Computed values

r²SCAN+rVV10 predicts that a-Si<sub>0.65</sub>La<sub>0.35</sub>O<sub>0.48</sub>N<sub>0.9</sub> (remark: a learned potential made the glass; this method failed its lab check; its conductivities tend to be low) has a κ<sub>AF</sub>(600 K) of 0.879 W/m-K. r2SCAN gives Ru<sub>6</sub>Mn<sub>7</sub> in C2 a bare plasma frequency ω<sub>pl</sub> of 1.33 eV, a Fermi velocity v<sub>F</sub> (rms) of 1.16 ×10⁵ m/s, a product of electrical resistivity ρ and carrier mean free path λ of 36.3 ×10⁻¹⁶ Ω m², a minimum plasma frequency of 0.99 eV, a largest principal plasma frequency of 1.79 eV and a ρλ along the most favorable axis of 21.8 ×10⁻¹⁶ Ω m². r2SCAN gives AlMg<sub>2</sub>AgS<sub>4</sub> in I-42m a CBM effective mass of 0.27 m_e. LDA predicts that cubic Gd<sub>2</sub>O<sub>3</sub> has a magnetic moment per atom of 0.00 Bohr magnetons per atom.